DFT results

Within r2SCAN+rVV10, K$_{2}$LaNpTe$_{4}$ (P2/m) is found to have a heat of formation of -1.59 eV atom⁻¹.
Within r2SCAN, the (20$\bar{1}$) surface of Ba$_{2}$Mn$_{2}$As$_{2}$O (C2/m) (outermost layer As, subsurface Mn, from the bulk band edges) is found to have a conduction band minimum below the vacuum level of 3.22 eV.
Within r2SCAN, Au$_{4}$Ge$_{2}$Bi$_{3}$ (P$\bar{1}$) is found to have an occupation n_6s per Bi atom of 1.9, an occupied Bi 6s band center relative to the Fermi level of -10.98 eV, an occupation n_6p per Bi atom of 3.1 and an occupied Bi 6p band center relative to the Fermi level of -3.22 eV.
MgRh$_{3}$(SO$_{4}$)$_{6}$ (R3) was studied in r2SCAN, where its net magnetization equals 0.027 T and its degree of spin polarisation at the Fermi energy equals -98 %.
TaRuS$_{4}$ (Amm2) was studied in r2SCAN+rVV10, where its volume-normalised absorption cross-section of a small spherical particle in water over 400–700 nm equals 8.1 μm²/μm³ and its volume-normalised absorption cross-section of a small spherical particle in water over 700–1350 nm equals 2.0 μm²/μm³.
FeCH$_{3}$PO$_{3}$·H$_{2}$O (P2$_{1}$) was studied in r2SCAN+rVV10, where its H–O nearest-neighbor distance equals 0.97 angstrom, its H–C nearest-neighbor distance equals 1.09 angstrom, its P–O nearest-neighbor distance equals 1.51 angstrom and its Fe–O nearest-neighbor distance equals 2.00 angstrom.
The (201) surface of ordered Zr$_{0.25}$Ti$_{0.75}$N (Cmmm) was studied in PBEsol, where its work function equals 2.73 eV.
The (111) surface of ThGe$_{2}$ (Cmcm) was studied in r2SCAN, where its γ$_{surf}$ equals 0.94 J/m².
Within r2SCAN+rVV10, CsCl-type YSb (Pm$\bar{3}$m) is found to have an occupation n_4d per Y atom of 2.0, an occupation n_5s per Sb atom of 1.6, an occupied Sb 5s band center relative to the Fermi level of -9.41 eV, an occupation n_5p per Sb atom of 3.8 and an occupied Sb 5p band center relative to the Fermi level of -2.64 eV.
Within RPBE, the (011) surface of Ru$_{7}$RhGe$_{12}$ (P2$_{1}$2$_{1}$2) is found to have a ΔE_H (RPBE) of -0.20 eV and a ΔE_H* − ΔE_S* (RPBE) of 0.68 eV.
Within r2SCAN+U, Sr$_{2}$MnGe$_{2}$O$_{7}$ (P$\bar{4}$2$_{1}$m) is found to have a specific heat c at room temperature of 0.487 kJ/(kg K).
Within r2SCAN, Ni$_{2}$CuGa (Fm$\bar{3}$m) is found to have an ε′(633 nm) of -5.3 and an imaginary part of the dielectric function at 633 nm of 14.
Within PBEsol, Sc$_{4}$In$_{3}$N$_{7}$ (R$\bar{3}$m) is found to have a heat of formation of -1.09 eV atom⁻¹.
Within r2SCAN with HSE06 band edges, titanium on the tantalum site in LiTa$_{3}$O$_{8}$ (C2/c) (8f site at (0.24, 0.09, 0.75)) is found to have a double acceptor level (1−/2−) above E$_{v}$ of 4.67 eV and a double acceptor level (1−/2−) below E$_{c}$ of 0.27 eV.
C$_{24}$H$_{22}$N$_{2}$O$_{22}$V$_{2}$ (P$\bar{1}$) was studied in r2SCAN+rVV10, where its convex hull distance ΔE$_{hull}$ equals 129 meV atom⁻¹, its cohesive energy equals 5.23 eV atom⁻¹ and its calculated density equals 1.92 g/cm^3.
Zn$_{4}$Sn$_{3}$SiP$_{8}$ (C2) was studied in r2SCAN, where its volume per atom equals 21.6 A^3/atom.
Within r2SCAN, MnFeCo$_{6}$ (Amm2) is found to have an orbital-resolved DOS at E$_{F}$ for Mn 3d (eV⁻¹ per Mn atom) of 0.31, an orbital-resolved DOS at E$_{F}$ for Fe 3d (eV⁻¹ per Fe atom) of 0.45 and an orbital-resolved DOS at E$_{F}$ for Co 3d (eV⁻¹ per Co atom) of 0.68.
Within r2SCAN, Mg$_{2}$Pt$_{3}$Sn$_{2}$ (R3m) is found to have a volume-normalised absorption cross-section of a small spherical particle in water over 400–700 nm of 23 μm²/μm³ and a volume-normalised absorption cross-section of a small spherical particle in water over 700–1350 nm of 5.4 μm²/μm³.
Within r2SCAN+rVV10 with HSE06 band edges, P63/mcm Ti5Si3(10-11) on P4mm PbTiO3(100) (remark: this method failed a lab check: a barrier's change between two metals on one substrate) is found to have an electron barrier height of 0.40 eV and a hole barrier height of 2.46 eV.
Within r2SCAN+rVV10, CuC$_{10}$N$_{3}$H$_{9}$Cl$_{2}$ (C2) is found to have a bulk-to-shear modulus ratio of 2.15, a longitudinal elastic wave velocity (v$_{l}$) of 3.56 km/s, a v$_{t}$ of 1.91 km/s, an average sound velocity of 2.13 km/s, a Debye temperature T$_{D}$ of 288 K and a κ$_{ph}$,min of 0.85 W/m·K.
Be$_{6}$Al$_{2}$O$_{9}$ (P$\bar{3}$1m) was studied in r2SCAN, where its volume per atom equals 7.5 A^3/atom.
Within r2SCAN+rVV10, Y$_{3}$GeTe$_{2}$ (Immm) is found to have an ε′(633 nm) of 8.3 and an imaginary part of the dielectric function at 633 nm of 9.0.
An yttrium-on-gallium antisite in Y$_{3}$GaS$_{6}$ (Cmc2$_{1}$) was studied in HSE06 (remark: further charges may be stable), where its transition level (0/2−) above E$_{v}$ equals 2.68 eV and its transition level (0/2−) below E$_{c}$ equals 0.42 eV.
ZrTi$_{5}$AlAs$_{2}$ (Amm2) was studied in PET-OMAD-S (machine-learned potential), where its heat of formation equals -0.61 eV atom⁻¹.
CuSiP2 (I-42d) was studied in RPA@r2SCAN, where its heat of formation equals -0.10 eV atom⁻¹.
Within r2SCAN with the gap of HSE06, with independent particles, CdAsP (I2$_{1}$2$_{1}$2$_{1}$) is found to have a film extinction coefficient at 193 nm of 2.34 and a n$_{film}$(193 nm) of 1.56.
Within r2SCAN, FeSeS (Pmn2$_{1}$) is found to have a ν of the strongest IR band of 405 cm^-1, an intensity of the strongest IR band of 263 km/mol, a sum of IR intensities of 1289 km/mol and a highest polar LO phonon frequency of 434 cm^-1.
The (001) surface of La$_{2}$Ni$_{5}$C$_{3}$ (P4/mbm) (outermost layer a half layer of La$_{2}$Ni, subsurface Ni$_{4}$C$_{3}$) was studied in r2SCAN, where its out-of-plane displacement of outer lanthanum atoms (positive away from the slab centre) equals -0.16 angstrom and its out-of-plane displacement of outer nickel atoms (positive away from the slab centre) equals -0.35 angstrom.
Sc$_{5}$Bi$_{2}$As (Pnma) was studied in r2SCAN, where its occupation n_4s per As atom equals 1.6, its occupied As 4s band center relative to the Fermi level equals -11.53 eV, its occupation n_4p per As atom equals 4.1 and its occupied As 4p band center relative to the Fermi level equals -3.59 eV.
In$_{5}$Ga$_{2}$Sb$_{3}$As$_{4}$ (R3m) was studied in r2SCAN, where its lowest optical-branch frequency at the BZ center (negative for an imaginary mode) equals 23.21 cm^-1.
kappa-phase Zr$_{9}$Mo$_{4}$Co was studied in r2SCAN, where its percent a-axis strain at 1% volumetric strain equals 0.34 and its linear strain along c (%) per 1% increase in volume equals 0.32.
C$_{16}$H$_{15}$N$_{3}$O (P2$_{1}$) was studied in r2SCAN+rVV10, where its C–H nearest-neighbor distance equals 1.08 angstrom, its C–O nearest-neighbor distance equals 1.22 angstrom, its shortest N–N bond length equals 1.30 angstrom, its C–N nearest-neighbor distance equals 1.36 angstrom and its shortest C–C bond length equals 1.38 angstrom.